[r2SCAN+rVV10] La2InTe in Cmcm: volume of the unit cell = 533.3 Å³, number of atoms in the cell = 16, volume per atom = 33.33 Å³
[r2SCAN+D3(BJ)] ordered W0.25Mo0.75S1.5Te0.5 in Imm2: volume of the unit cell = 480.2 Å³, number of atoms in the cell = 24, volume per atom = 20.01 Å³
[MACE-MPA-0 (machine-learned potential)] Co2Ag2TeO6 in C2/m: volume of the unit cell = 327.2 Å³, number of atoms in the cell = 22, volume per atom = 14.87 Å³
[r2SCAN+D3(BJ)] VSSe in Cm: volume of the unit cell (Z = 4) = 226.4 Å³
[MS1] Mg3Ga in Pm-3m: volume of the unit cell (4 atoms) = 82.43 Å³
[TPSS] CaK2I4 in I4/mmm: volume of the unit cell (14 atoms) = 688.2 Å³
[MS1] titanium orthosilicate (TiSiO4) in I4_1/a: volume of the unit cell = 214.4 Å³, number of atoms in the cell = 24
[MS2] BiBaLi in P-6m2: volume of the unit cell = 99.73 Å³, number of atoms in the cell = 3
[r2SCAN+rVV10] Pt2B in P-3m1: volume of the unit cell = 39.12 Å³, number of atoms in the cell = 3
[PET-OMat-S (machine-learned potential)] PdPtRb4F12 in R-3m: volume of the unit cell (hexagonal axes) = 1020 Å³, number of formula units Z = 3, volume per atom = 18.90 Å³
[DFT-PBEsol] TiHfSr2O6 in I4/m: volume of the unit cell = 252.5 Å³, number of formula units Z = 2
[DFT-PBEsol] ZrGe2 in P6/mmm: volume of the unit cell (Z = 1) = 55.80 Å³
[DFT-PBEsol] ordered Na2Cd0.5Hg0.5SnSe4 in P-42m: volume of the unit cell = 395.4 Å³, number of atoms in the cell = 16
[DFT-r2SCAN] InPd6Ni in Fm-3m: volume of the unit cell = 481.0 Å³, number of atoms in the cell = 32
[PET-OMAD-S+D3(BJ) (machine-learned potential)] ScInN2 in R-3m: volume of the unit cell (hexagonal axes) = 138.7 Å³, number of formula units Z = 3
[DFT-PBEsol] RbLaSe2 in R-3m: volume of the unit cell (hexagonal axes, Z = 3) = 396.4 Å³, volume per atom = 33.04 Å³
[HISS+SOC] NbTaHf in Imma: volume of the unit cell (12 atoms) = 238.4 Å³, volume per atom = 19.87 Å³
[PET-OMat-S (machine-learned potential)] NiY2Ge in P2_1/m: volume of the unit cell = 174.3 Å³, number of formula units Z = 2, volume per atom = 21.79 Å³
[PET-OMAD-S (machine-learned potential)] Al2GaSb3 in Imm2: volume of the unit cell = 347.2 Å³, number of formula units Z = 2
[DFT-HSE06] Sn2CdPtBa in Imm2: volume of the unit cell = 267.9 Å³, number of formula units Z = 2, volume per atom = 26.79 Å³
[DFT-r2SCAN] Ta5N3 in Cm: volume of the unit cell (160 atoms) = 2078 Å³
[PET-OMAD-S (machine-learned potential)] Cu2V3Ta in P-1: volume of the unit cell (Z = 2) = 158.8 Å³
[DFT-r2SCAN] Ni2Nb8SiSb in P422: volume of the unit cell (Z = 1) = 201.5 Å³, volume per atom = 16.79 Å³
[PET-MAD-S 1.6 (machine-learned potential)] AlIn4P5 in R3m: volume of the unit cell (hexagonal axes) = 739.2 Å³, number of formula units Z = 3
[DFT-PBEsol] Be4KAs2P in C2/m (remark: doubtful: it relaxed to a cell whose proportions differ from the given one's by over 8%): volume of the unit cell = 260.6 Å³, number of atoms in the cell = 16
[MACE-MPA-0 (machine-learned potential)] FePt2Ga in I4/mmm: volume of the unit cell = 116.8 Å³, number of formula units Z = 2
[DFT-HSE06] Hf3TiN in Pm-3m: volume of the unit cell = 88.02 Å³, number of formula units Z = 1
[PET-OMat-S (machine-learned potential)] PtLa2Te in R-3m: volume of the unit cell (hexagonal axes, 12 atoms) = 376.3 Å³
[DFT-PBEsol] TiMoN in P3m1: volume of the unit cell (3 atoms) = 35.89 Å³, volume per atom = 11.96 Å³
[PBE+D3(BJ)] PtNbSe2Te2 in Pm: volume of the unit cell (Z = 1) = 135.6 Å³, volume per atom = 22.61 Å³
[DFT-r2SCAN] WCaN2 in P6_3/mmc: volume of the unit cell (8 atoms) = 89.76 Å³
[vdW-DF-C09] RhKCs2Cl6 in Fm-3m: volume of the unit cell (40 atoms) = 1139 Å³